{"compound": "rhombohedral CSi8Sn", "space_group": "R3m, #160", "method": "DFT-LDA", "volume of the unit cell (hexagonal axes) [Å³]": 559.8, "number of atoms in the cell": 30}
{"compound": "rhombohedral ClF4Pu2", "space_group": "R-3m, #166", "method": "r²SCAN", "cell volume (hexagonal axes, 21 atoms) [Å³]": 345.7}
{"compound": "monoclinic Br4KOOs", "space_group": "C2/m, #12", "method": "rev-vdW-DF2", "volume of the unit cell [Å³]": 352.3, "number of formula units Z": 2}
{"compound": "Cu2HgSnSe3S", "space_group": "Cm", "method": "HSE", "conventional cell volume [Å³]": 384.3, "number of formula units Z": 2}
{"compound": "σ-AlTa2", "space_group": "P4_2/mnm, #136", "method": "r²SCAN", "cell volume [Å³]": 508.8, "number of atoms in the cell": 30}
{"compound": "SrZrBi2O8", "space_group": "C2/m", "method": "BLYP", "volume of the conventional unit cell (24 atoms) [Å³]": 374.0}
{"compound": "elpasolite Cs2KInF6", "space_group": "Fm-3m", "method": "DFT-LDA", "unit cell volume [Å³]": 740.1, "number of atoms in the cell": 40, "volume per atom [Å³]": 18.50}
{"compound": "trigonal Br2GeLa2", "space_group": "P-3m1, #164", "method": "r2SCAN+D4", "unit cell volume [Å³]": 169.3, "number of atoms in the cell": 5, "volume per atom [Å³]": 33.86}
{"compound": "triclinic C21H24O8S2", "space_group": "P1, #1", "method": "r2SCAN+rVV10", "unit cell volume (55 atoms) [Å³]": 523.6, "volume per atom [Å³]": 9.520}
{"compound": "triclinic C24H38N6O4P2PdS4", "space_group": "P-1, #2", "method": "r2SCAN+rVV10", "volume of the conventional unit cell [Å³]": 799.5, "number of atoms in the cell": 79, "volume per atom [Å³]": 10.12}
{"compound": "hexagonal VZn3", "space_group": "P6_3/mmc, #194", "method": "GGA-PBEsol", "unit cell volume (8 atoms) [Å³]": 107.3, "volume per atom [Å³]": 13.41}
{"compound": "monoclinic AlN3Sc2", "space_group": "C2/m, #12", "method": "r²SCAN", "cell volume (24 atoms) [Å³]": 251.9}
{"compound": "orthorhombic Cd3Dy2Ni2", "space_group": "Cmmm, #65", "method": "r²SCAN", "conventional cell volume [Å³]": 284.8, "number of formula units Z": 2}
{"compound": "Co2AlO4", "space_group": "Fd-3m", "method": "GGA-PBE", "unit cell volume (Z = 8) [Å³]": 560.6, "volume per atom [Å³]": 10.01}
{"compound": "cubic CoHfSi", "space_group": "F-43m, #216", "method": "GGA-PBE", "cell volume (Z = 4) [Å³]": 193.4, "volume per atom [Å³]": 16.12}
{"compound": "orthorhombic Ba3FGaHN3", "space_group": "Pnma, #62", "method": "r²SCAN", "unit cell volume [Å³]": 681.8, "number of atoms in the cell": 36}
{"compound": "rhombohedral SSeW", "space_group": "R3m, #160", "method": "GFN1-xTB (tight binding)", "unit cell volume (hexagonal axes, Z = 3) [Å³]": 157.8}
{"compound": "monoclinic AuPd4Sn", "space_group": "C2/m, #12", "method": "SevenNet-0 (machine-learned potential)", "cell volume V [Å³]": 200.7, "number of atoms in the cell": 12}
{"compound": "ZnAl2B2ON4", "space_group": "P21", "method": "r²SCAN", "cell volume (20 atoms) [Å³]": 193.0}
{"compound": "orthorhombic Bi2S3", "space_group": "Pccn, #56", "method": "MACE-MPA-0 (machine-learned potential)", "unit cell volume (20 atoms) [Å³]": 595.5}
{"compound": "NbS3-HP", "method": "r2SCAN+D4", "volume of the conventional unit cell (Z = 6) [Å³]": 456.2}
{"compound": "triclinic BiLa2S5", "space_group": "P-1, #2", "method": "r2SCAN+rVV10", "unit cell volume [Å³]": 797.1, "number of atoms in the cell": 32}
{"compound": "InAl4P2As3", "space_group": "Imm2", "method": "r²SCAN", "conventional cell volume [Å³]": 456.1, "number of formula units Z": 2, "volume per atom [Å³]": 22.81}
{"compound": "CsKCa2As2", "space_group": "P4mm", "method": "DFT-LDA", "unit cell volume (6 atoms) [Å³]": 196.4}